Calculated properties

formula	symmetry	theory	result
GaAsO4	Cmcm, no. 63	r²SCAN	r2SCAN gap without SOC 2.76 eV
InPt4Nd	F-43m, no. 216	r²SCAN	CIELAB lightness L* 81; a* -3; b* 1; CIELAB chroma C* 4
Pn-3m Cu2O(110) on F-43m BAs(110)	-	r²SCAN+rVV10	ideal work of separation 1.08 J/m^2; shortest interatomic distance across the interface 2.10 Å; interface dipole barrier -0.394 eV
ZnMgTe2	Cm, no. 8	r²SCAN and r²SCAN+rVV10	ε_∞ 6.22; ε_ion 2.50; index of refraction 2.49; optical birefringence 0.054; reflectance in the transparent region below the gap 0.183; electronic polarizability volume 18.6 Å³ per formula unit